According to r²SCAN+rVV10 with HSE06 band edges, Li on the Cd site (Li_Cd) in HgCd₇Te₈ [No. 216] (site 24g at 0.0 0.25 0.25, in the growth that favours it most) has a formation energy with Fermi level in mid gap of 0.25 eV.
According to r²SCAN with HSE06 band edges, Sn on the Cu site (Sn_Cu) in velikite (Cu₂HgSnS₄) (in the growth that favours it most) (remark: further charges may be stable) has a formation energy with Fermi level in mid gap of 1.30 eV.
At the r²SCAN with HSE06 band edges level, As on the Ge site (As_Ge) in BaGeO₃ (barium germanate) [No. 19] (in the growth that favours it most) shows a formation energy with Fermi level in mid gap of 0.34 eV.
At the r²SCAN with HSE06 band edges level, O on the N site (O_N) in Ca₆GaN₅ [No. 193] (site 4d at 1/3 2/3 0, in the growth that favours it most) shows a formation energy with Fermi level in mid gap of -0.54 eV.
According to r²SCAN+rVV10 with HSE06 band edges, As on the In site (As_In) in In₂AsP [No. 122] (in the growth that favours it most) has a formation energy with Fermi level in mid gap of 1.29 eV.
At the r²SCAN+rVV10 with HSE06 band edges level, Be vacancy in Cd3BeSe4 [P-43m] (in the growth that favours it most) shows a formation energy with Fermi level in mid gap of 1.24 eV.
According to r²SCAN with HSE06 band edges, the O vacancy (V_O) in Sc₂WO₆ [No. 136] (site 4f at 0.29 0.29 0, in the growth that favours it most) (remark: further charges may be stable) has a formation energy with Fermi level in mid gap of 0.44 eV.
At the r²SCAN with HSE06 band edges level, F vacancy in Zr(PO4)F [C2/c] (in the growth that favours it most) (remark: further charges may be stable) shows a formation energy with Fermi level in mid gap of 1.62 eV.
At the r²SCAN with HSE06 band edges level, B on C's site in Mg2C [Fm-3m] (in the growth that favours it most) shows a formation energy with Fermi level in mid gap of 1.82 eV.
At the r²SCAN with HSE06 band edges level, In on the Si site (In_Si) in orthorhombic ruthenium sesquisilicide (site 8d at 0.13 0.4 0.4, in the growth that favours it most) shows a formation energy with Fermi level in mid gap of 1.06 eV.
According to r²SCAN with HSE06 band edges, S on O's site in BaZnTe2O7 [Ama2] (site 8c at 0.01 0.14 0.69, in the growth that favours it most) (remark: further charges may be stable) has a formation energy with Fermi level in mid gap of 4.86 eV.
According to r²SCAN with HSE06 band edges, P on the Ga site (P_Ga) in Ga₈As₇P [No. 216] (site 16e at 0.13 0.13 0.13, in the growth that favours it most) (remark: further charges may be stable) has a formation energy with Fermi level in mid gap of 1.83 eV.
According to r²SCAN with HSE06 band edges, S on F's site in BaSr3F8 [Pm-3m] (in the growth that favours it most) (remark: further charges may be stable) has a formation energy with Fermi level in mid gap of 3.14 eV.
At the r²SCAN with HSE06 band edges level, Si on the As site (Si_As) in AgMgAsO₄ [No. 82] (in equilibrium with the phases into which the crystal would decompose) (remark: further charges may be stable) shows a formation energy with Fermi level in mid gap of 1.19 eV.
According to r²SCAN+rVV10 with HSE06 band edges, Mg on the Li site (Mg_Li) in LiTlS [No. 129] (in the growth that favours it most) has a formation energy with Fermi level in mid gap of -0.12 eV.
According to r²SCAN with HSE06 band edges, Cl on the O site (Cl_O) in lanthanum hafnate pyrochlore (site 48f at 0.42 0.12 0.12, in the growth that favours it most) has a formation energy with Fermi level in mid gap of 0.58 eV.